DFT results

compound; symmetry; method; result
scandium bismuth selenide Sc3Bi2Se; Immm; PET-OMAD-S (machine-learned potential); volume of the conventional unit cell (Z = 2) 287.5 Å³
indium gallium aluminum phosphide In3GaAl3P7; R3m; HSE06; "unit-cell volume (hexagonal axes) 948.4 Å³; number of formula units Z 3"
HfRe2BC; Cmcm; PBE; "unit cell volume 252.4 Å³; number of atoms in the cell 20"
InGa2N2Sb; Cm; PBEsol; "volume of the unit cell (Z = 4) 454.3 Å³; volume per atom 18.93 Å³"
hafnium zirconium titanium oxide Hf2ZrTiO8; P-42m; PBE+U; unit cell volume (12 atoms) 132.9 Å³
TiNiGa intermetallic; P-62m; PBEsol; "volume of the conventional unit cell (9 atoms) 120.9 Å³; volume per atom 13.43 Å³"
Ti3Pt intermetallic; Pm-3n; r²SCAN; volume of the unit cell (8 atoms) 126.7 Å³
hcp palladium; -; GFN1-xTB (tight binding); unit cell volume (2 atoms) 31.73 Å³
Co3Zn intermetallic; P4/mmm; r²SCAN; "unit cell volume (Z = 1) 45.76 Å³; volume per atom 11.44 Å³"
Na2Ti3O7 (disodium trititanate); P21/m; LAK; unit cell volume (24 atoms) 293.3 Å³
NaLiSr2Th2Cu5Si5; R3m; r2SCAN+rVV10; conventional cell volume (hexagonal axes, 48 atoms) 973.4 Å³
LaAl4 intermetallic; Imma; r²SCAN; "unit-cell volume 417.4 Å³; number of formula units Z 4"
RuRhPt4Al6 intermetallic; I4/mmm; r²SCAN; "unit cell volume 337.2 Å³; number of atoms in the cell 24; volume per atom 14.05 Å³"
WCr8 intermetallic; I4/mmm; PBEsol; conventional cell volume (18 atoms) 210.5 Å³
NiVOF5; P-1; r2SCAN+U+rVV10; "cell volume V 182.7 Å³; number of atoms in the cell 16"
GaInSbAs; P1; SevenNet-l3i5 (machine-learned potential); cell volume (4 atoms) 118.9 Å³